{"compound": "monoclinic BiInSeS₂", "space_group": "#11", "method": "r2SCAN meta-GGA", "magnetic moment per formula unit [μB]": 0.00}
{"compound": "monoclinic BaY₂Si₃O₁₀", "space_group": "#11", "method": "r2SCAN meta-GGA", "magnetic moment [μB per formula unit]": 0.00}
{"compound": "Sr3I6Br2", "space_group": "C2/m", "method": "HSE06 hybrid DFT", "magnetic moment [μB/formula unit]": 0.00}
{"compound": "B2 TiCu", "space_group": "#221", "method": "DFT (PBEsol)", "net magnetic moment [μB per formula unit]": 0.88}
{"compound": "Mn6Fe7", "space_group": "P-1", "method": "r2SCAN meta-GGA", "net moment per formula unit [μB]": 0.00}
{"compound": "AgFe4V3O12", "space_group": "C2/m", "method": "r2SCAN meta-GGA", "remark": "another spin order may be lower", "magnetic moment [μB per formula unit]": 1.90}
{"compound": "cubic SrEuTi₂O₆", "space_group": "#225", "method": "PBEsol+U", "remark": "another spin order may be lower", "magnetic moment [μB/formula unit]": 6.98}
{"compound": "tetragonal AlRh₂O₆", "space_group": "#136", "method": "r2SCAN meta-GGA", "net magnetic moment [μB per formula unit]": 0.00}
{"compound": "B2 GdCu", "method": "r2SCAN meta-GGA", "total magnetic moment per formula unit [μB]": 0.00}
{"compound": "triclinic CoTcSi₁₄N₃₂", "space_group": "#2", "method": "r2SCAN meta-GGA", "remark": "the magnetic order is undecided", "magnetic moment per formula unit [μB]": 2.00}
{"compound": "cubic lead titanate", "space_group": "#227", "method": "r²SCAN+U", "total spin moment per formula unit [μB]": 0.00}
{"compound": "orthorhombic calcium iridate", "space_group": "#63", "method": "HSE06 hybrid DFT", "remark": "doubtful; other calculations of this phase find no net moment", "total magnetic moment [μB per formula unit]": 1.0}
{"compound": "Na2Tl4(CO3)3", "space_group": "Cm", "method": "r2SCAN meta-GGA", "net magnetic moment [μB per formula unit]": 0.00}
{"compound": "CsErS2", "space_group": "P63/mmc", "method": "DFT (PBEsol)", "remark": "not the ground state", "total magnetic moment [μB/formula unit]": 3.00}
{"compound": "monoclinic CaIrO₄", "space_group": "#15", "method": "DFT (PBEsol)", "remark": "other calculations of this phase find no net moment", "magnetic moment [μB per formula unit]": 1.00}
{"compound": "monoclinic Ta₂Cr₂MoFe", "space_group": "#12", "method": "DFT-LDA", "remark": "another spin order may be lower", "net magnetic moment [μB/formula unit]": 1.47}
{"compound": "9R-BaRuO3", "space_group": "R-3m", "method": "SCAN", "total magnetic moment [μB/formula unit]": 0.67}
{"compound": "PbTc2O3F6", "space_group": "P-3m1", "method": "r2SCAN meta-GGA", "total spin moment [μB/formula unit]": 0.67}
{"compound": "orthorhombic Ga₅P₃Te₃", "space_group": "#25", "method": "r²SCAN+rVV10", "total magnetic moment per formula unit [μB]": 0.00}
{"compound": "monoclinic Na₂MnTi₂Se₆", "space_group": "#12", "method": "r2SCAN meta-GGA", "magnetic moment [μB/formula unit]": 5.00}
{"compound": "Ba3RuFe2O9", "space_group": "P-3m1", "method": "HSE06 hybrid DFT", "magnetic moment per formula unit [μB]": 12.0}
{"compound": "rhombohedral Mg₃Si₉B₃₆C", "space_group": "#160", "method": "r2SCAN meta-GGA", "magnetic moment [μB per formula unit]": 0.00}
{"compound": "monoclinic Pt₃Rh₆Se₁₆", "space_group": "#10", "method": "r²SCAN+rVV10", "net magnetic moment [μB/formula unit]": 0.00}
{"compound": "LiCrPO4", "space_group": "Pnma", "method": "r²SCAN+U", "magnetic moment [μB per formula unit]": 0.00}
{"compound": "rhombohedral MgWMoO₇", "space_group": "#146", "method": "r²SCAN+U", "net magnetic moment [μB/formula unit]": 0.00}
{"compound": "KCaBi2O6", "space_group": "Pmc21", "method": "DFT (PBEsol)", "net moment [μB/formula unit]": 0.00}
{"compound": "monoclinic K₃Sr₁₆Sm₅As₂S₂₂", "space_group": "#12", "method": "r²SCAN+rVV10", "remark": "4f moments left out", "total magnetic moment [μB per formula unit]": 0.00}
{"compound": "orthorhombic KBaScF₆", "space_group": "#44", "method": "r2SCAN meta-GGA", "net magnetic moment [μB/formula unit]": 0.00}
{"compound": "cubic ScPd₂Sb", "space_group": "#225", "method": "r2SCAN meta-GGA", "magnetic moment [μB/formula unit]": 0.00}
{"compound": "tetragonal tristrontium aluminate", "space_group": "#139", "method": "r2SCAN meta-GGA", "magnetic moment [μB/formula unit]": 0.00}
{"compound": "tetragonal Eu₃Y₃O₂N₄", "space_group": "#123", "method": "r2SCAN meta-GGA", "remark": "the magnetic order is undecided", "magnetic moment [μB per formula unit]": 0.00}
{"compound": "NaYS2", "space_group": "R-3m", "method": "r2SCAN meta-GGA", "total spin moment [μB/formula unit]": 0.00}